Within r2SCAN+rVV10, NaO4Ti5 (space group P63/mmc) is found to have a magnetic moment per formula unit of 0.00 μB.
Within r2SCAN+rVV10, BrIPdTe (space group P-1) is found to have a magnetic moment per formula unit of 0.00 μB.
Within r2SCAN, CrF6KPd (space group R3) is found to have a magnetic moment per formula unit of 5.00 μB.
Within HSE06, CdO5Sn2 (space group Cmcm) is found to have a magnetic moment per formula unit of 0.00 μB.
InKO2 (space group R-3m) was studied in r2SCAN+rVV10, where its magnetic moment per formula unit equals 0.00 μB.
MnAu2Zn (space group Fm-3m) was studied in HSE06, where its magnetic moment per formula unit equals 4.52 μB.
Within PBEsol, Fe4MnNi2Pd (space group Pmmm) (remark: another spin order may be lower) is found to have a magnetic moment per formula unit of 15.50 μB.
FeCo2Pt (space group Fm-3m) was studied in r2SCAN (remark: another spin order may be lower), where its magnetic moment per formula unit equals 7.30 μB.